| Formula | Space group | Theory | Result |
|---|---|---|---|
| monoclinic CrP₂O₇ | P2₁/c | r2SCAN+U | cell volume 488.0 Å³; number of formula units Z 4 |
| Cs2UCl6 | P-3m1 | r2SCAN+rVV10 | cell volume (Z = 1) 286.1 Å³ |
| ScRhCoIn | F-43m | SevenNet-0 (machine-learned potential) | cell volume (Z = 4) 256.9 Å³; volume per atom 16.05 Å³ |
| hexagonal Sc₂TeS | P6₃/mmc | MACE-MPA-0 (machine-learned potential) | cell volume 169.8 Å³; number of formula units Z 2 |